Computed values

| Formula | Symmetry | Case | Functional | Result |
|---|---|---|---|---|
| NbNaO2 | P63/mmc | holes | HSE06 with spin–orbit coupling | largest ratio of power factor to scattering time at 300 K 3.8 ×10¹⁰ W/(m K² s); largest ratio of power factor to scattering time at 600 K 10 ×10¹⁰ W/(m K² s); largest ratio of power factor to scattering time at 900 K 18 ×10¹⁰ W/(m K² s) |
| CdSn(As0.25P0.75)2 | I-42d | disordered solid solution | HSE | theoretical bandgap energy 1.01 eV |